orthorhombic SrB₂S₄ (Cccm, #66) / DFT (r2SCAN) / average phonon frequency of the Sr atoms 108 1/cm / average phonon frequency of the B atoms 598 1/cm / average phonon frequency of the S atoms 278 1/cm
hexagonal La₅Sn₃Se (101̄0) (P6₃/mcm, #193) / r2SCAN+rVV10 / workfunction 4.01 eV
Y2Pt2Sn (C2/c) / DFT (r2SCAN) / formation energy per atom -1.18 eV/atom
In2AsSe (P4/mmm) / DFT-PBEsol / formation energy per atom -0.30 eV/atom
tetragonal AgCd₂GaSe₄ (I4̄2m, #121), n-type conduction / HSE06 with spin–orbit coupling / Seebeck coefficient (1e+18 cm⁻³ doping, 900 K) -370 uV/K / Seebeck coefficient (1e+19 cm⁻³ doping, 900 K) -185 uV/K / Seebeck coefficient (1e+20 cm⁻³ doping, 900 K) -64 uV/K
Hg3Zn5Sn8P16 (C2) / DD-r2SCANH with spin-orbit coupling / minimum direct energy gap less the fundamental gap with the dielectric-dependent hybrid DD-r²SCANH 0.00 eV
tetragonal Cs₂AgSnBr₅Cl (I4mm, #107) / DFT (LDA) / DOS within ~0.2 eV of EF 0.113 states/eV per atom
Nb2Pt (I4/mcm), (101) surface, 10.0 Å film / DFT (r2SCAN) / theoretical Eg 0.00 eV [lab value: bulk Nb2Pt (P42/mnm): band gap = 0 eV (a metal, no gap)]